Calculated properties

trigonal Sc$_3$Fe$_5$Co (P$\bar{3}$m1, #164)
functional: r²SCAN
cell volume V: 261.0 Å³
number of atoms in the cell: 18

tetragonal magnesium acetylide (MgC$_2$) (I4/mmm, #139)
functional: GGA-PBEsol
cell volume V: 71.80 Å³
number of formula units Z: 2

Ag10NiPdSn4 (Fmm2)
functional: LDA
unit cell volume: 1079 Å³
number of formula units Z: 4

AlB2-type vanadium diboride (P6/mmm, #191)
functional: r²SCAN+D3
cell volume: 22.92 Å³
number of atoms in the cell: 3

tetragonal AgAu$_3$Al$_4$ (I4mm, #107)
functional: r²SCAN
unit cell volume: 266.1 Å³
number of formula units Z: 2

tetragonal EuBeSi (I4$_1$md, #109)
functional: r²SCAN
unit cell volume: 231.6 Å³
number of atoms in the cell: 12
volume per atom: 19.30 Å³

rhombohedral In$_5$N$_4$P (R3m, #160)
functional: MACE-MPA-0 (machine-learned potential)
cell volume V (hexagonal axes, Z = 3): 536.4 Å³
volume per atom: 17.88 Å³

rhombohedral W$_5$Mo$_3$ (R32, #155)
functional: AM05
unit cell volume (hexagonal axes): 379.5 Å³
number of formula units Z: 3

AgCuIn3 (P3m1)
functional: SevenNet-l3i5 (machine-learned potential)
unit cell volume (5 atoms): 108.9 Å³
volume per atom: 21.79 Å³

cubic Co$_3$PtN (Pm$\bar{3}$m, #221)
functional: TPSS
unit-cell volume: 54.10 Å³
number of formula units Z: 1

hexagonal V$_4$GaSiC$_2$ (P$\bar{6}$m2, #187)
functional: PET-OMat-S (machine-learned potential)
volume of the conventional unit cell: 93.34 Å³
number of formula units Z: 1

Ni2Pd2Cu (I4/mmm)
functional: r²SCAN
conventional cell volume: 125.8 Å³
number of formula units Z: 2
volume per atom: 12.58 Å³

211 MAX phase vanadium aluminum carbide
functional: LDA
unit cell volume: 91.20 Å³
number of atoms in the cell: 8
volume per atom: 11.40 Å³

monoclinic K$_2$ScInO$_4$ (P2/m, #10)
functional: r²SCAN+D3(BJ)
unit cell volume: 111.3 Å³
number of atoms in the cell: 8

monoclinic Ba$_2$Cu$_3$ZnF$_{14}$ (C2/c, #15)
functional: r²SCAN
cell volume V: 1012 Å³
number of formula units Z: 4

CaAlAs (P3m1)
functional: PET-MAD-S 1.6 (machine-learned potential)
cell volume (3 atoms): 73.05 Å³

cubic MnSi$_4$ (Im$\bar{3}$m, #229)
functional: MACE-MPA-0 (machine-learned potential)
unit cell volume (10 atoms): 152.3 Å³

monoclinic Mg$_2$Cd$_4$Se$_3$S$_2$Te (Cm, #8)
functional: HSE
volume of the unit cell (24 atoms): 669.8 Å³

L12-ordered CoPd$_3$
functional: GGA-PBEsol
volume of the conventional unit cell (4 atoms): 54.80 Å³
volume per atom: 13.70 Å³

orthorhombic CaRhGe$_2$ (Cmcm, #63)
functional: r²SCAN
cell volume V (16 atoms): 316.3 Å³

tetragonal K$_3$NaO$_2$ (P4$_2$/mcm, #132)
functional: r²SCAN
cell volume: 252.7 Å³
number of formula units Z: 2

monoclinic C$_{10}$H$_{10}$B$_2$N$_4$ (P2$_1$/m, #11)
functional: r²SCAN+rVV10
conventional cell volume: 514.3 Å³
number of atoms in the cell: 52

Ni4B3 (P21/c)
functional: r²SCAN
conventional cell volume (Z = 4): 233.2 Å³
volume per atom: 8.330 Å³

Tl2O2FI (Pmm2)
functional: HSE06+D3(BJ)
cell volume (Z = 1): 115.6 Å³
volume per atom: 19.27 Å³